According to DFT (PBE), FeCoB2 (Pmn21) has a unit cell volume (Z = 2) of 62.77 Å³ and a volume per atom of 7.847 Å³.

According to r²SCAN+rVV10, Ba3Ge4 (barium germanide) (P-4m2) has a unit cell volume (7 atoms) of 214.3 Å³.